| Compound | Space group | Method | Remark | Result |
|---|---|---|---|---|
| SbAs | Pnma | r2SCAN+rVV10 | - | unit cell volume (8 atoms) 218.2 Å³; volume per atom 27.28 Å³ |
| Ni4GeSi | P4mm | PET-OMat-S (machine-learned potential) | - | volume of the conventional unit cell 71.79 Å³; number of atoms in the cell 6 |
| HfTiMnAu | P4mm, no. 99 | HSE03 | - | conventional cell volume (4 atoms) 65.11 Å³ |
| GaPSe4 | I-4, no. 82 | RPBE | - | cell volume V 366.9 Å³; number of atoms in the cell 12 |
| hcp Mg | - | LDA | - | volume of the conventional unit cell 43.25 Å³; number of atoms in the cell 2 |
| LaI | P63/mmc, no. 194 | r2SCAN+rVV10 | - | unit-cell volume (Z = 2) 131.2 Å³ |
| Pt3Ir5Si8 | Cm, no. 8 | PET-OMat-S (machine-learned potential) | - | volume of the conventional unit cell (32 atoms) 475.1 Å³; volume per atom 14.85 Å³ |
| NaAgMgSiO4 | Pc, no. 7 | r2SCAN | - | cell volume 205.6 Å³; number of atoms in the cell 16 |
| cubic SiP2 | - | r2SCAN | - | unit-cell volume (Z = 4) 187.7 Å³ |
| Mo2S2SeTe | P21/m, no. 11 | PET-OMat-S (machine-learned potential) | doubtful: it relaxed to a cell whose proportions differ from the given one's by over 8% | cell volume V 290.7 Å³; number of atoms in the cell 12 |
| wurtzite CuI | P63mc, no. 186 | PBEsol | - | volume of the unit cell (Z = 2) 106.6 Å³ |
| Au4S3 | I41/amd | r2SCAN | - | volume of the conventional unit cell 662.3 Å³; number of atoms in the cell 28 |
| CdAg4As2 | R-3m, no. 166 | PBEsol | - | unit cell volume (hexagonal axes, Z = 3) 378.3 Å³ |
| TbTh2Al6 | C2/m, no. 12 | r2SCAN | - | cell volume V 414.2 Å³; number of atoms in the cell 18 |
| alpha-GeSe | Pnma, no. 62 | vdW-DF3-opt2 | - | conventional cell volume (8 atoms) 185.9 Å³; volume per atom 23.24 Å³ |
| Y2Si2CN6 | Immm, no. 71 | vdW-DF-C09 | - | unit cell volume (Z = 2) 354.1 Å³ |
| MgSn3O4 | P4mm | MACE-MPA-0+D3(BJ) (machine-learned potential) | - | cell volume V 141.4 Å³; number of formula units Z 1; volume per atom 17.67 Å³ |
| RhPd | R-3m | vdW-DF2 | - | cell volume (hexagonal axes) 96.66 Å³; number of atoms in the cell 6 |
| MgCuZn2O4 | Pm | RPBE | - | conventional cell volume (Z = 1) 101.6 Å³ |
| LiNb3O8 | P21/c, no. 14 | r2SCAN | - | cell volume 550.9 Å³; number of atoms in the cell 48; volume per atom 11.48 Å³ |
| Ge2Si3 | R3m, no. 160 | r2SCAN | - | conventional cell volume (hexagonal axes, 30 atoms) 634.5 Å³; volume per atom 21.15 Å³ |
| CsLuSc2Zr2N6 | P-3m1 | r2SCAN | - | cell volume V 883.7 Å³; number of formula units Z 4; volume per atom 18.41 Å³ |
| Cd4S3Se | Cm, no. 8 | r2SCAN+rVV10 | - | cell volume V 413.3 Å³; number of atoms in the cell 16 |
| KEuSiS4 | P21 | PBE0 | - | unit cell volume 361.9 Å³; number of atoms in the cell 14 |
| Co4Ni3 | Immm, no. 71 | r2SCAN | - | volume of the conventional unit cell (14 atoms) 149.0 Å³ |
| Ta3Zr2CN4 | P3m1, no. 156 | r2SCAN | - | unit-cell volume 114.9 Å³; number of atoms in the cell 10 |
| RbHf4Ta2N9 | Cmcm, no. 63 | r2SCAN | - | unit cell volume 1037 Å³; number of atoms in the cell 64 |
| Chevrel phase LiMo6S8 | - | r2SCAN | - | unit cell volume (hexagonal axes) 820.4 Å³; number of formula units Z 3 |
| OsIr3Al4 | Im-3m, no. 229 | r2SCAN | - | volume of the conventional unit cell (16 atoms) 214.1 Å³ |
| YAu2SnAl | P4/nmm, no. 129 | PBEsol | - | conventional cell volume (10 atoms) 208.5 Å³ |
| ZnAl2HfN4 | Pm, no. 6 | r2SCAN | - | volume of the conventional unit cell 95.01 Å³; number of atoms in the cell 8 |
| SiMo | Pm-3m, no. 221 | PET-OMat-S (machine-learned potential) | - | unit cell volume 28.23 Å³; number of atoms in the cell 2 |